{"compound": "Ni2ZrAl", "space_group": "Fm-3m", "method": "r2SCAN meta-GGA", "magnetic moment per formula unit [μB]": 0.00}